crystal; symmetry; theory; volume [Å³/atom]
orthorhombic La2NiSi3; No. 69; r²SCAN; 21.1